Computed values

Crystal; Symmetry; Method; Remark; Result
NaCrGe₂O₆ pyroxene; -; r²SCAN+U; -; "conventional cell volume 457.2 Å³; number of atoms in the cell 40"
Na3CePu2S6; C2/m; r²SCAN; -; "conventional cell volume 581.0 Å³; number of atoms in the cell 24"
tetragonal Ti₂InGa intermetallic; P4/mmm, tetragonal; r²SCAN; -; "conventional cell volume 68.74 Å³; number of formula units Z 1"
orthorhombic uranium tantalum oxide UTa₂O₇; Imma, orthorhombic; r²SCAN+U; -; "conventional cell volume 571.2 Å³; number of formula units Z 4; volume per atom 14.28 Å³"
NaCrW2O8; P2/c; PBE+U; -; conventional cell volume (24 atoms) 294.2 Å³
Ti2V2Si4As3P; I4mm; r²SCAN+SOC; -; "conventional cell volume 353.2 Å³; number of formula units Z 2"
rhombohedral chromium nitride Cr₃N₂; R-3m, rhombohedral; HSE06; doubtful; "conventional cell volume (hexagonal axes, 15 atoms) 159.0 Å³; volume per atom 10.60 Å³"
monoclinic In₄Sn intermetallic; C2/m, monoclinic; GGA-PBEsol; -; "conventional cell volume 257.9 Å³; number of formula units Z 2"
delafossite YCuO₂; R-3m, rhombohedral; SG4; -; conventional cell volume (hexagonal axes, Z = 3) 180.9 Å³
rhombohedral Ga₅PBi₃Sb; R3m, rhombohedral; HSE12s; -; "conventional cell volume (hexagonal axes) 865.6 Å³; number of atoms in the cell 30"
tetragonal tantalum tungsten carbide Ta₃W₂C₅; I4/mmm, tetragonal; GGA-PBE; -; conventional cell volume (Z = 2) 218.8 Å³
1T-HfSe₂; -; optPBE-vdW; -; "conventional cell volume 78.89 Å³; number of atoms in the cell 3"
trigonal tantalum carbide TaC; P3m1, trigonal; GGA-PBEsol; -; "conventional cell volume 274.4 Å³; number of atoms in the cell 20; volume per atom 13.72 Å³"
BaLa2MoO6; P21; r²SCAN; -; conventional cell volume (Z = 2) 309.2 Å³
LuPtCu4; F-43m; LDA; -; "conventional cell volume (Z = 4) 316.9 Å³; volume per atom 13.20 Å³"
orthorhombic Ga₄PAs₃; Amm2, orthorhombic; GFN1-xTB (tight binding); -; "conventional cell volume (16 atoms) 377.9 Å³; volume per atom 23.62 Å³"
monoclinic SnGeS₂; Cc, monoclinic; vdW-DF-C09; -; "conventional cell volume 709.1 Å³; number of formula units Z 8"
tetragonal AgZnAsO₄; I-4, tetragonal; MACE-MPA-0 (machine-learned potential); -; "conventional cell volume 219.4 Å³; number of atoms in the cell 14"
PbZn2SnS4; Pmmm; GGA-PBEsol; -; "conventional cell volume 163.5 Å³; number of formula units Z 1"
Pt4NiCu5; C2/m; EAM (force field); -; "conventional cell volume 246.8 Å³; number of atoms in the cell 20"
rhombohedral strontium nickel oxide SrNi₄O₈; R-3m, rhombohedral; r²SCAN+U; -; "conventional cell volume (hexagonal axes) 498.4 Å³; number of atoms in the cell 39; volume per atom 12.78 Å³"
trigonal indium aluminum phosphide InAl₃P₄; P3m1, trigonal; r²SCAN+rVV10; -; "conventional cell volume 172.6 Å³; number of atoms in the cell 8; volume per atom 21.57 Å³"
monoclinic gold gallium selenide AuGaSe₂; C2/m, monoclinic; r²SCAN; -; conventional cell volume (Z = 2) 189.8 Å³
B2 TaRu; -; SevenNet-0 (machine-learned potential); -; conventional cell volume (2 atoms) 32.19 Å³
monoclinic magnesium cadmium telluride MgCd₂Te₃; Cc, monoclinic; HSE06; -; "conventional cell volume (24 atoms) 834.3 Å³; volume per atom 34.76 Å³"
orthorhombic AgCO₃; Pmn2₁, orthorhombic; rev-vdW-DF2; -; "conventional cell volume 145.3 Å³; number of atoms in the cell 10"
trigonal barium strontium niobium oxide Ba₂SrNb₃O₉; P-3m1, trigonal; SevenNet-l3i5 (machine-learned potential); -; conventional cell volume (15 atoms) 212.0 Å³
orthorhombic AlB₃N₃P; Pmm2, orthorhombic; PBE+D3(BJ); -; "conventional cell volume 89.17 Å³; number of formula units Z 1"
tetragonal MgSc₃Ni₂ intermetallic; P4/mmm, tetragonal; GGA-PBEsol; -; "conventional cell volume 107.2 Å³; number of atoms in the cell 6"
Zr5Ta; P-62m; GGA-PBEsol; -; conventional cell volume (Z = 1) 129.4 Å³
monoclinic silver platinum selenide AgPt₂Se₄; P2/m, monoclinic; r²SCAN+rVV10; -; conventional cell volume (Z = 2) 307.6 Å³
phenacite-type Ge₃N₄; -; PET-OMat-S (machine-learned potential); -; conventional cell volume (14 atoms) 177.9 Å³